formula, symmetry, method, result
Fe3Ni3Pt2, Pmmm, DFT-r2SCAN, volume of the unit cell (Z = 1) 99.60 Å³; volume per atom 12.45 Å³
niobium gallium carbide MAX phase, P63/mmc, DFT-r2SCAN, volume of the unit cell (Z = 2) 115.7 Å³; volume per atom 14.46 Å³
CaMg14Zr, P4/mmm, DFT-r2SCAN, volume of the unit cell 372.5 Å³; number of formula units Z 1
Ba4ZrTaRu2O12, R-3m, DFT-r2SCAN, volume of the unit cell (hexagonal axes) 858.9 Å³; number of formula units Z 3; volume per atom 14.31 Å³